PBE run on HfFeGe (P-62m) finished: unit cell volume = 137.5 Å³, number of atoms in the cell = 9
HSE06 run on NaMgBO3 (C2/c) finished: unit cell volume (24 atoms) = 239.5 Å³, volume per atom = 9.980 Å³
r2SCAN run on Y6Ni23 (R3m) finished: unit cell volume (hexagonal axes) = 1210 Å³, number of formula units Z = 3
SCAN run on Pb2NiWO6 (Fm-3m) finished: unit cell volume = 492.7 Å³, number of atoms in the cell = 40